DFT results

We ran r2SCAN+rVV10 on BaMgPd in Cmcm and found that its magnitude of C_Q(Mg) is 0.331 MHz, its position of the highest-frequency peak in the magnesium NQR spectrum is 0.096 MHz, its Pd-site V_zz is -2.92 ×10²¹ V/m², its palladium electric field gradient (EFG) asymmetry parameter is 0.00, its magnitude of C_Q(Pd) is 46.6 MHz and its position of the highest-frequency peak in the palladium NQR spectrum is 14.0 MHz.

We ran r2SCAN+rVV10 on MnPdTe2 in R3m and found that its magnitude of C_Q(Pd) is 3.30 MHz and its position of the highest-frequency peak in the palladium NQR spectrum is 0.990 MHz.

When Ca2ScHfO6 in P21/c is calculated with r²SCAN, the magnitude of C_Q(Sc) is 5.25 MHz, the position of the highest-frequency peak in the scandium NQR spectrum is 1.02 MHz, the Hf-site V_zz is 5.85 ×10²¹ V/m², the hafnium electric field gradient (EFG) asymmetry parameter is 0.49, the magnitude of C_Q(Hf) is 477 MHz and the position of the highest-frequency peak in the hafnium NQR spectrum is 99.7 MHz.

We ran r²SCAN on TaZn3Ga3 in R-3m and found that its magnitude of C_Q(Zn) is 24.9 MHz, its position of the highest-frequency peak in the zinc NQR spectrum is 7.12 MHz, its Ga-site V_zz is -10.6 ×10²¹ V/m², its gallium electric field gradient (EFG) asymmetry parameter is 0.33, its magnitude of C_Q(Ga) is 44.0 MHz and its position of the highest-frequency peak in the gallium NQR spectrum is 22.4 MHz.

When TiTa2V2B6 in Cmmm is calculated with r²SCAN, the magnitude of C_Q(Ta) is 536 MHz, the position of the highest-frequency peak in the tantalum NQR spectrum is 114 MHz, the V-site V_zz is 1.55 ×10²¹ V/m², the vanadium electric field gradient (EFG) asymmetry parameter is 0.55, the magnitude of C_Q(V) is 1.95 MHz and the position of the highest-frequency peak in the vanadium NQR spectrum is 0.405 MHz.

We ran r2SCAN+U on RbBaVF6 in P3m1 and found that its magnitude of C_Q(Ba) is 20.1 MHz, its position of the highest-frequency peak in the barium NQR spectrum is 10.1 MHz, its V-site V_zz is 9.27 ×10²¹ V/m², its vanadium electric field gradient (EFG) asymmetry parameter is 0.00, its magnitude of C_Q(V) is 11.6 MHz and its position of the highest-frequency peak in the vanadium NQR spectrum is 2.50 MHz.

When K2CaCuCl5 (potassium calcium copper chloride) in Cmc21, no. 36 is calculated with r2SCAN+rVV10, the magnitude of C_Q(Cu) is 47.1 MHz and the position of the highest-frequency peak in the copper NQR spectrum is 23.8 MHz.

When Pd5InS (palladium indium sulfide) in P4/mmm, no. 123 is calculated with r²SCAN, the magnitude of C_Q(S) is 2.39 MHz and the position of the highest-frequency peak in the sulfur NQR spectrum is 1.20 MHz.

When CaGe2VO6 in C2/c, no. 15 is calculated with r2SCAN+U, the magnitude of C_Q(Ge) is 53.5 MHz, the position of the highest-frequency peak in the germanium NQR spectrum is 8.65 MHz, the V-site V_zz is 0.51 ×10²¹ V/m², the vanadium electric field gradient (EFG) asymmetry parameter is 0.57, the magnitude of C_Q(V) is 0.645 MHz and the position of the highest-frequency peak in the vanadium NQR spectrum is 0.134 MHz.

We ran r²SCAN on Rb2CaH4 (rubidium calcium hydride) in I4/mmm, no. 139 and found that its magnitude of C_Q(Ca) is 0.125 MHz and its position of the highest-frequency peak in the calcium NQR spectrum is 0.027 MHz.

When GaVMo3S8 (gallium vanadium molybdenum sulfide) in R3m, no. 160 is calculated with r²SCAN, the magnitude of C_Q(V) is 0.330 MHz, the position of the highest-frequency peak in the vanadium NQR spectrum is 0.071 MHz, the Mo-site V_zz is -4.46 ×10²¹ V/m², the molybdenum electric field gradient (EFG) asymmetry parameter is 0.26, the magnitude of C_Q(Mo) is 2.37 MHz and the position of the highest-frequency peak in the molybdenum NQR spectrum is 0.703 MHz.

We ran r²SCAN on RaSbO2Cl in Cmcm and found that its magnitude of C_Q(Cl) is 1.25 MHz and its position of the highest-frequency peak in the chlorine NQR spectrum is 0.639 MHz.

When ordered Cs0.5Rb0.5NH2 in Pm, no. 6 is calculated with r2SCAN+rVV10, the magnitude of C_Q(Rb) is 1.72 MHz and the position of the highest-frequency peak in the rubidium NQR spectrum is 0.928 MHz.

When HfTa2Se6 (hafnium tantalum selenide) in C2/m, no. 12 is calculated with r2SCAN+rVV10, the magnitude of C_Q(Ta) is 1175 MHz and the position of the highest-frequency peak in the tantalum NQR spectrum is 248 MHz.

We ran r²SCAN on TaMo2B2 (tantalum molybdenum boride) in P4/mbm, no. 127 and found that its magnitude of C_Q(Mo) is 1.68 MHz, its position of the highest-frequency peak in the molybdenum NQR spectrum is 0.503 MHz, its B-site V_zz is -0.26 ×10²¹ V/m², its boron electric field gradient (EFG) asymmetry parameter is 0.41, its magnitude of C_Q(B) is 0.259 MHz and its position of the highest-frequency peak in the boron NQR spectrum is 0.133 MHz.

We ran r²SCAN on Ag7S2ClF2 in Imm2, no. 44 and found that its magnitude of C_Q(Cl) is 1.60 MHz, its position of the highest-frequency peak in the chlorine NQR spectrum is 0.804 MHz, its F-site V_zz is -1.25 ×10²¹ V/m² and its fluorine electric field gradient (EFG) asymmetry parameter is 0.18.

We ran r²SCAN on Na2LuMoO4(PO4) in Ibca, no. 73 and found that its magnitude of C_Q(Lu) is 563 MHz, its position of the highest-frequency peak in the lutetium NQR spectrum is 108 MHz, its Mo-site V_zz is -4.29 ×10²¹ V/m², its molybdenum electric field gradient (EFG) asymmetry parameter is 0.95, its magnitude of C_Q(Mo) is 2.28 MHz and its position of the highest-frequency peak in the molybdenum NQR spectrum is 0.609 MHz.

When the Hf-Co-Ga compound Hf2Co2Ga in Immm, no. 71 is calculated with r²SCAN, the magnitude of C_Q(Co) is 25.7 MHz, the position of the highest-frequency peak in the cobalt NQR spectrum is 5.28 MHz, the Ga-site V_zz is 8.41 ×10²¹ V/m², the gallium electric field gradient (EFG) asymmetry parameter is 0.78, the magnitude of C_Q(Ga) is 34.8 MHz and the position of the highest-frequency peak in the gallium NQR spectrum is 19.1 MHz.

We ran r2SCAN+rVV10 on Na3ScSb2Te6 in C2/m and found that its magnitude of C_Q(Sb) is 2.95 MHz and its position of the highest-frequency peak in the antimony NQR spectrum is 0.885 MHz.

We ran r²SCAN on the Y-Ag-Al compound YAg4Al2 in I4/mmm, no. 139 and found that its magnitude of C_Q(Al) is 1.90 MHz and its position of the highest-frequency peak in the aluminum NQR spectrum is 0.569 MHz.

When the Mn-Pd-Au compound MnPdAu4 in C2/m, no. 12 is calculated with r²SCAN, the magnitude of C_Q(Pd) is 98.7 MHz and the position of the highest-frequency peak in the palladium NQR spectrum is 29.1 MHz.

When Ba3GaAs (barium gallium arsenide) in C2/m, no. 12 is calculated with r2SCAN+rVV10, the magnitude of C_Q(As) is 21.5 MHz and the position of the highest-frequency peak in the arsenic NQR spectrum is 11.6 MHz.

When RbCu4Se3 (rubidium copper selenide) in P4/mmm, no. 123 is calculated with r²SCAN, the magnitude of C_Q(Cu) is 18.2 MHz and the position of the highest-frequency peak in the copper NQR spectrum is 9.12 MHz.

When MnPdPtO6 (manganese palladium platinum oxide) in P-31c, no. 163 is calculated with r²SCAN, the magnitude of C_Q(O) is 9.45 MHz and the position of the highest-frequency peak in the oxygen NQR spectrum is 2.82 MHz.